We ran r2SCAN+rVV10 on amorphous tantalum lead oxide (Ta₀.₉Pb₀.₁O₂.₃₅) (remark: a learned potential made the glass; this method failed its lab check; its conductivities tend to be low) and found that its Allen-Feldman thermal conductivity at 300 K is 0.617 W/(m K) and its thermal diffusivity at 300 K is 0.291 mm²/s.
When amorphous yttrium zirconium silicon hafnium oxide (Zr/(Y+Zr+Si+Hf) = 0.18, Si/(Y+Zr+Si+Hf) = 0.09, Hf/(Y+Zr+Si+Hf) = 0.07) is calculated with r2SCAN+rVV10 (remark: a learned potential made the glass; this method failed its lab check; its conductivities tend to be low), the Allen-Feldman thermal conductivity at 300 K is 0.865 W/(m K) and the thermal diffusivity at 300 K is 0.371 mm²/s.
We ran r2SCAN+rVV10 on a-Se-Ge-As (16 at.% Ge and 11 at.% As, balance Se) (remark: a learned potential made the glass; this method failed its lab check; its conductivities tend to be low) and found that its Allen-Feldman thermal conductivity at 300 K is 0.138 W/(m K) and its thermal diffusivity at 300 K is 0.106 mm²/s.
When amorphous As27Ge22Te51 is calculated with r2SCAN+rVV10 (remark: a learned potential made the glass; this method failed its lab check; its conductivities tend to be low), the Allen-Feldman thermal conductivity at 300 K is 0.139 W/(m K) and the thermal diffusivity at 300 K is 0.110 mm²/s.